Calculated properties

[r2SCAN meta-GGA] F2HLi3 in P3m1, no. 156: Vzz at the H nucleus = 0.01 ×10²¹ V/m², quadrupole asymmetry parameter for hydrogen = 0.00, H NQCC (absolute value) = 0.0007 MHz, highest zero-field quadrupole resonance frequency of the H nuclei = 0.0005 MHz
[r2SCAN meta-GGA] Mg5NiAg4 in P4/mmm: average atomic basin volume of magnesium from Bader analysis = 6.1 Å3, average atomic basin volume of nickel from Bader analysis = 25.2 Å3, average atomic basin volume of silver from Bader analysis = 29.0 Å3
[r²SCAN+rVV10] Sr2SiTe2Se2 in P21/m: b-axis hole mass mh,b = 0.28 m_e, hole effective mass at 7 degrees from the crystallographic c direction = 0.84 m_e, hole effective mass at 7 degrees from the direction perpendicular to the bc plane = 0.95 m_e
[r2SCAN meta-GGA] Ga12MgZn6 in R-3, no. 148: Zn 3d partial density of states at the Fermi level per eV per Zn atom = 0.012, Ga 4s partial density of states at the Fermi level per eV per Ga atom = 0.086, Ga 4p partial density of states at the Fermi level per eV per Ga atom = 0.32